First-principles data

Within PBEsol+DMFT, Ni3Cu2 [R-3m] (at 8 GPa) is found to have a Sommerfeld parameter γ of 47.310 mJ/(mol K²). Co5CuIn6 [Cmmm] was studied in PBEsol+DMFT, where its Sommerfeld parameter γ equals 51.47 mJ/(mol K²).